Simulation summary

Compound & Space group & Method & Result \\
\hline
lanthanum gallium selenide (LaGaSe2) & P21 & r2SCAN meta-GGA & unit cell volume (8 atoms) 201.8 Å³; volume per atom 25.22 Å³ \\
Cs-Rb-Au compound CsRbAu2 & Pmmn & DFT (PBE) & unit-cell volume 385.8 Å³; number of formula units Z 2 \\
lithium copper vanadium sulfide (LiCu2VS4) & P-42m & r2SCAN meta-GGA & unit cell volume 498.0 Å³; number of formula units Z 3 \\
BaCa2Te3 & Cmcm & DFT (PBE) & unit cell volume (Z = 4) 895.2 Å³ \\
potassium sodium sulfide (KNa2S) & P-3m1 & r2SCAN meta-GGA & unit-cell volume 132.6 Å³; number of formula units Z 1 \\
rock-salt CsCl & Fm-3m & DFT (PBEsol) & volume of the unit cell (Z = 4) 328.5 Å³; volume per atom 41.07 Å³ \\
thallium tin sulfide (Tl2SnS3) & C2/m & r2SCAN+D3 & conventional cell volume 655.9 Å³; number of atoms in the cell 24 \\
In8Te2Se3S3 & Cm & r2SCAN+D3(BJ) & conventional cell volume 961.4 Å³; number of formula units Z 2 \\
B1 gallium monoarsenide & - & PW91 & unit-cell volume (8 atoms) 157.5 Å³ \\
iron aluminum germanide (Fe2Al5Ge3) & P3m1 & r2SCAN meta-GGA & unit cell volume 1340 Å³; number of atoms in the cell 80 \\
sulfur diiodide & P42nm & r2SCAN meta-GGA & unit-cell volume (Z = 2) 234.5 Å³ \\
ordered Au3Ga0.5Al1.5 & P21/m & r2SCAN meta-GGA & unit cell volume 347.6 Å³; number of atoms in the cell 20 \\